First-principles data

With r²SCAN, we obtain for RhPdB (space group Fdd2) a mean Bader charge (Rh) of -0.12 e, a mean Bader charge (Pd) of -0.02 e and a mean Bader charge (B) of 0.15 e. With r2SCAN+D3(BJ), we obtain for I_{Te} (site 2 of 3) in Sb4Te3 (space group No. 12) (substitution level 1/18) a substitution energy of 0.01 eV.